Calculated properties

According to r2SCAN with HSE06 band edges, N_{O} in GeO6Te2 [P2_1/c] (4e site, x = 0.29, y = 0.15, z = 0.99, in the growth limit that most favours the defect) has a formation energy (E_F = E_g/2) of 3.35 eV. According to r2SCAN+U, CsF8Rb2U [I-4m2] has a U local moment of 0.87 μB. According to r2SCAN+rVV10, BaMnSe4Si [P2_1/m] has an energy above hull (E_hull) of 69 meV per atom, an E_coh of 4.21 eV per atom and a ρ of 4.82 g/cc. At the r2SCAN with spin–orbit coupling level, holes in Ba2TbSbO6 [Fm-3m] shows a thermopower S with 1e+18 carriers/cm³ at 300 K of 751 μV/K, a thermopower S with 1e+19 carriers/cm³ at 300 K of 553 μV/K, a thermopower S with 1e+20 carriers/cm³ at 300 K of 356 μV/K and a thermopower S with 1e+21 carriers/cm³ at 300 K of 168 μV/K. According to r2SCAN, LaRhZn [C2/m] has a number of electrons in occupied 5d states per La atom of 2.3, a mean energy of the filled lanthanum 5d states measured from the Fermi level of -2.31 eV, a number of electrons in occupied 4f states per La atom of 0.2, a mean energy of the filled lanthanum 4f states measured from the Fermi level of -1.83 eV, a number of electrons in occupied 4d states per Rh atom of 8.5 and a mean energy of the filled rhodium 4d states measured from the Fermi level of -2.34 eV. At the r2SCAN level, Sn in Cu shows a SFE change per unit solute content of -6.47 mJ/m² per at.%, a stacking fault energy of the pure metal of 51.1 mJ/m² and a solute-induced volume change ΔV per solute atom of 10.6 Å³. According to r2SCAN+U, O3SiV [C2/c] has an elastic tensor component C11 of 257 GPa, an elastic tensor component C12 of 113 GPa, an elastic tensor component C13 of 88.6 GPa, an elastic tensor component C22 of 225 GPa, an elastic tensor component C23 of 95.4 GPa and an elastic tensor component C33 of 287 GPa. According to r2SCAN+rVV10, Fddd Sc2Te3(001) on Pbam PbZrO3(100) has a work of interfacial separation of 0.535 J m⁻², a minimum interfacial distance of 1.95 Å and an interface dipole potential of 0.528 eV. At the r2SCAN level, Ti5Ga2Ge [I4/mcm] shows a magnon bandwidth W of 457 meV. According to r2SCAN, IrMnVZn [F-43m] has a PDOS(E_F) of vanadium 3d orbitals per eV per atom of V of 0.92, a PDOS(E_F) of manganese 3d orbitals per eV per atom of Mn of 0.76, a PDOS(E_F) of iridium 5d orbitals per eV per atom of Ir of 0.52 and a PDOS(E_F) of zinc 3d orbitals per eV per atom of Zn of 0.017. According to r2SCAN, B2Cu2S3Se [C2] (biaxial ε_∥ = +2%, (001) plane) has a unit-cell edge length a of 10.64 Å, a lattice constant b of 5.114 Å, a c-axis length of 5.056 Å, a ρ of 4.455 g/cc, an average distance from each atom to its closest neighbor of 2.058 Å and a shortest center-to-vertex distance in the Cu coordination polyhedron of 2.264 Å. According to r2SCAN, Fe3Ni [I4/mmm] has a g(E_F) of 0.74 per eV per atom. According to r2SCAN+rVV10, a film of cubic TaC(100) on calcium ferrite-type SrIn2O4(001) has a minimum interfacial distance of 2.06 Å and an interface dipole potential of 0.55 eV. According to PET-OMAD-S (machine-learned potential), InN7Sc6 [I4/mmm] has a V/N of 11.4 Å3/atom. At the HSE06 with spin–orbit coupling level, p-type transport in CaO8Si3Zn [P-1] (remark: The holes are so heavy that they may hop rather than move in bands, which the calculation assumes) shows a maximum power factor divided by relaxation time at 300 K of 9.0 ×10¹⁰ W/(m K² s), a maximum power factor divided by relaxation time at 600 K of 11 ×10¹⁰ W/(m K² s) and a maximum power factor divided by relaxation time at 900 K of 9.6 ×10¹⁰ W/(m K² s). At the r2SCAN level, Li3NpS4 [Fmmm] shows a DOS within ~0.4 eV of E_F of 0.310 states/eV per atom, a spin polarisation of the electronic states near the Fermi level of 99.71 % and a maximum site-projected spin moment of 2.560 μB.